| Crystal | Symmetry | Functional | Result |
|---|---|---|---|
| hafnium molybdenum carbide (Hf2Mo2C3) | C2/m | r2SCAN | elastic constant C11 352 GPa; elastic constant C12 123 GPa; elastic constant C13 180 GPa; elastic constant C22 442 GPa; elastic constant C23 106 GPa; elastic constant C33 466 GPa |
| manganese tin oxide (Mn5SnO12) | C2/m | r²SCAN+U+rVV10 | elastic constant C11 364 GPa; elastic constant C12 75.4 GPa; elastic constant C13 22.4 GPa; elastic constant C22 364 GPa; elastic constant C23 22.5 GPa; elastic constant C33 47.0 GPa |
| bismuth copper sulfide (BiCu3S4) | Pmn21 | r2SCAN | elastic constant C44 12.7 GPa; elastic constant C55 12.9 GPa; elastic constant C66 15.0 GPa |
| double perovskite Sr2CoUO6 | - | r²SCAN+U | elastic constant C44 62.9 GPa; elastic constant C55 51.8 GPa; elastic constant C66 42.8 GPa; elastic constant C15 -0.3 GPa; elastic constant C25 0.9 GPa; elastic constant C35 -0.1 GPa |